Simulation summary

CeAsO₃ (P2₁/m) / r2SCAN+U / NN As–O separation 1.76 angstrom / NN Ce–O separation 2.51 angstrom
V₃GaZn₂O₁₁ (P-1) / r2SCAN / NN V–O separation 1.63 angstrom / NN Ga–O separation 1.87 angstrom / NN Zn–O separation 1.96 angstrom
Cd₃NaCs₄F₁₂ (Im-3m) / r2SCAN / NN Cd–F separation 2.14 angstrom / NN Na–F separation 2.33 angstrom / NN Cs–F separation 3.16 angstrom
PaCs₅O₆ (C2/m) / r2SCAN+rVV10 / NN Pa–O separation 2.12 angstrom / NN Cs–O separation 2.93 angstrom
RhMg₂BiO₆ (R3) / r2SCAN / NN Mg–O separation 2.03 angstrom / NN Rh–O separation 2.03 angstrom / NN Bi–O separation 2.13 angstrom
UBa₂Li₂O₆ (R-3m) / r2SCAN / NN Li–O separation 1.81 angstrom / NN U–O separation 2.08 angstrom / NN Ba–O separation 2.85 angstrom
AgPt₃ (Cmmm) / r2SCAN / closest Ag–Ag contact distance 2.77 angstrom / closest Pt–Pt contact distance 2.77 angstrom
Hf₄Sc₃N₈ (C2/m) / r2SCAN / NN Hf–N separation 2.15 angstrom / NN Sc–N separation 2.23 angstrom
Al₂ScLa₂ (P4/mbm) / r2SCAN / closest Al–Al contact distance 2.68 angstrom / NN Sc–Al separation 3.10 angstrom / NN La–Al separation 3.26 angstrom
ZrBi₂S₅ (Cmcm) / r2SCAN+rVV10 / NN Zr–S separation 2.51 angstrom / NN Bi–S separation 2.65 angstrom
Gd2Pt4ZnSi3 (P-4m2) / r2SCAN / NN Pt–Si separation 2.35 angstrom / NN Pt–Zn separation 2.49 angstrom / NN Gd–Pt separation 3.17 angstrom
La2PdPt3Ga2 (P3m1) / r2SCAN / NN Pt–Ga separation 2.60 angstrom / NN Pd–Ga separation 2.65 angstrom / NN La–Pt separation 3.06 angstrom